First-principles data

DFT-r2SCAN predicts that ScFeGa5 (P4/mmm) has a nearest neighbours (Fe–Ga) of 2.45 Å, a nearest neighbours (Ga–Ga) of 2.63 Å and a nearest neighbours (Sc–Ga) of 2.88 Å.